Simulation summary

orthorhombic HgPt<sub>3</sub>O<sub>6</sub> (Cmmm, #65); PBEsol; unit-cell volume (20 atoms) 236.4 Å³
Ge3S2Se (Immm); PBEsol; unit-cell volume 238.3 Å³; number of formula units Z 2